Calculated properties

## Ta5GeB2 (No. 140)
r²SCAN results
Ta-5d N(EF) per eV per Ta atom: 0.42
Ge-4s N(EF) per eV per Ge atom: 0.012
Ge-4p N(EF) per eV per Ge atom: 0.046
B-2p N(EF) per eV per B atom: 0.069

## BaBiO(AsO4) (No. 12)
r²SCAN shifted to the HSE06 gap results
refractive index at 49° from [001] at a wavelength of 589 nm: 1.97
real part of the refractive index for E ∥ b at 589 nm: 2.00
refractive index for 589 nm light polarised at an angle of 27° to the a-axis: 2.05